We ran r²SCAN+rVV10 on Zn₃CoTe₅ (space group P6₃/mmc, hexagonal) (remark: the magnetic order is undecided) and found that its magnetic moment per formula unit is 1.40 μB. When ReRuFeAl (space group F4̄3m, cubic) is calculated with r2SCAN (remark: another spin order may be lower), the magnetic moment per formula unit is 2.40 μB.